Calculated properties

Task: estimate the r²SCAN result for the Ti(i) defect in a-Ga40O60 (mean of the sampled sites, EF = Ev, relative to elemental Ti in the ω phase) (remark: the same calculation in HSE06 failed its lab check; a learned potential made the glass).
Answer: formation energy in charge state +3 -8.31 eV, formation energy in charge state +2 -5.98 eV and formation energy in charge state +1 -3.29 eV

Task: estimate the r²SCAN result for Zr on Ti's site in amorphous TiO2 (mean over sites, Fermi level at the valence band's top, against ω-Zr and ω-Ti) (remark: the same calculation in HSE06 failed its lab check; a learned potential made the glass).
Answer: formation energy in charge state +1 -1.04 eV, formation energy in charge state 0 -0.76 eV and formation energy in charge state -1 2.15 eV

Q: What does HSE give for the Vac(O) defect in a-Nb28.57O71.43 (site-averaged, EF at the VBM, chemical potential referenced to molecular O2) (remark: this method failed its lab check; a learned potential made the glass; the carrier often lies away from the defect)?
A: The formation energy in charge state 0 is 3.84 eV.

Q: What does r²SCAN give for the Os(Mg) defect in a-Al28.57Mg14.29O57.14 (averaged over sites, EF = E_VBM, μ_Os and μ_Mg from the hcp metals) (remark: the same calculation in HSE06 failed its lab check; a learned potential made the glass)?
A: The formation energy in charge state +3 is 3.74 eV, the formation energy in charge state +2 is 4.03 eV, the formation energy in charge state +1 is 5.36 eV, the formation energy in charge state 0 is 7.81 eV and the formation energy in charge state -1 is 11.27 eV.

Q: What does r²SCAN give for H on O's site in amorphous ZrSiO4 (mean over sites, Fermi level at the valence band's top, against H2 molecules and O2 molecules) (remark: the same calculation in HSE06 failed its lab check; a learned potential made the glass)?
A: The formation energy in charge state +1 is 1.91 eV, the formation energy in charge state 0 is 5.78 eV and the formation energy in charge state -1 is 9.60 eV.